{"formula": "WRu2", "sg": "I41/amd", "xc": "PBEsol+DMFT", "electronic heat capacity coefficient γ [mJ/(mol K²)]": 5.829}